Calculated properties

Crystal & Space group & Functional & Result & observed \\
\hline
iron & Cmcm, #63 & DFT-r2SCAN & Fe magnetic moment 2.89 μB & Fe (fcc, Fm-3m): ordered moment 0.7 μB (for Fe, metastable fcc phase) \\
VK2I4Br2 & C2/m, #12 & r2SCAN+U+rVV10 & V magnetic moment 1.16 μB; Br magnetic moment -0.07 μB & - \\
Sr2ZnScO5 & Cmc21 & DFT-r2SCAN & Zn magnetic moment 0.08 μB & - \\
Na3PaNp2N6 & C2/m & DFT-r2SCAN & Np magnetic moment 1.79 μB & - \\
SnPt4Ni3 & I4/mmm, #139 & DFT-r2SCAN & Pt magnetic moment 0.23 μB & - \\
RhNiMgO4 & Imma, #74 & r2SCAN+U & Ni magnetic moment 1.56 μB; Rh magnetic moment -0.42 μB & - \\
Pu2LaRb3Se6 & C2/m, #12 & r2SCAN+rVV10 & Pu magnetic moment 4.84 μB & - \\
VTaTi2C4 & P2/m, #10 & DFT-r2SCAN & V magnetic moment 0.30 μB & - \\